Calculated properties

## Ga5As3Sb2(1 0 0) surface [I-4m2, #119], film 6.2 angstroms in thickness
hybrid DFT (HSE06) results
surface energy: 0.6 J/m²

## EuHfF7(1 1 0) surface [P2_1/m, #11]
r²SCAN+rVV10 results
remark: may be polar
surface energy: 0.6 J/m²

## Mo2Pd3(1 0 1) surface [I4/mmm, #139], film 8.1 angstroms in thickness
MACE-MPA-0 (machine-learned potential) results
surface energy: 2.0 J/m²

## C14 Laves phase YTc2(10-11) surface
r²SCAN+rVV10 results
surface energy: 2.2 J/m²